With DFT (r2SCAN), we obtain for a-As–Sb–Se (20 at.% As, 34 at.% Sb and 46 at.% Se) (remark: a learned potential made the glass) a static relative permittivity εr of 25.826.